DFT results

NiPd (R-3m) by PET-OMat-S (machine-learned potential) => cell volume V (hexagonal axes, Z = 3) 79.53 Å³
half-Heusler ScNiSb by PET-OMAD-S (machine-learned potential) => cell volume V 219.9 Å³, number of atoms in the cell 12, volume per atom 18.32 Å³
SnSiO4 (Pmn21) by DFT-LDA => cell volume V 118.2 Å³, number of formula units Z 2, volume per atom 9.848 Å³
CdZn8 (I4/mmm) by MACE-MPA-0 (machine-learned potential) => cell volume V (18 atoms) 286.1 Å³
CuAuO2 (R-3m) by rev-vdW-DF2 => cell volume V (hexagonal axes) 172.9 Å³, number of formula units Z 3, volume per atom 14.41 Å³
Sc2PtSn (Pnma) by r2SCAN meta-GGA => cell volume V (Z = 4) 336.6 Å³
TiVN (P4/nmm) by r2SCAN meta-GGA => cell volume V 66.15 Å³, number of formula units Z 2
ZrVRu2 (Fm-3m) by MACE-MPA-0 (machine-learned potential) => cell volume V 251.2 Å³, number of atoms in the cell 16
CaTa4O11 (P6322) by r²SCAN+D4 => cell volume V 409.9 Å³, number of atoms in the cell 32
K2Na2TiTe4 (C222) by r2SCAN meta-GGA => cell volume V (18 atoms) 734.6 Å³
SrNiGe2 (Cmcm) by DFT (PBEsol) => cell volume V (16 atoms) 308.5 Å³
CuHgO2 (P21/c) by r2SCAN meta-GGA => cell volume V (8 atoms) 104.4 Å³